formula  space group  functional  Pd-site V_zz [×10²¹ V/m²]  η of the EFG at Pd  modulus of the palladium nuclear quadrupole coupling e²Qq/h [MHz]  highest-frequency Pd NQR line [MHz]  Zn-site V_zz [×10²¹ V/m²]  η of the EFG at Zn
Mg6PdZn  #139  r2SCAN  0.46  0.00  7.38  2.21  1.19  0.00